DFT results

| formula | symmetry | method | long-wavelength refractive index | electronic contribution to the dielectric constant | RI at 589 nm | birefringence Δn at long wavelengths | birefringence value (Δn) at λ = 589 nm | threshold energy for direct absorption of 1 per micrometer [eV] |
|---|---|---|---|---|---|---|---|---|
| CeAcTaN4 | Cmcm | r²SCAN shifted to the HSE06 gap | 3.23 | 10.5 | 3.69 | 0.135 | 0.679 | 1.28 |